With r²SCAN with HSE06 band edges, we obtain for interstitial Mo in ZrO2 in P42/nmc (in the growth that favours it most) (remark: further charges may be stable) a formation energy with Fermi level in mid gap of 2.36 eV.

With r²SCAN+rVV10 with HSE06 band edges, we obtain for F on Te's site in GeNb2Te4 in P21/c (site 4e at 0.44 0.24 0.12, in the growth that favours it most) a formation energy with Fermi level in mid gap of 1.78 eV.

Calculations on Ta incorporated on the Ga sublattice (Ta_Ga) in monoclinic Ga2O3 (4i site at (0.34, 0, 0.19), under the growth conditions most favorable for the defect) with r²SCAN with HSE06 band edges (remark: further charges may be stable) yield a formation energy with Fermi level in mid gap of -1.29 eV.

Calculations on a Bi vacancy defect (Vac_Bi) in BiSnSbO6 in P312 (at the chemical potential limit most favorable to the defect) with r²SCAN with HSE06 band edges yield a formation energy with Fermi level in mid gap of 2.91 eV.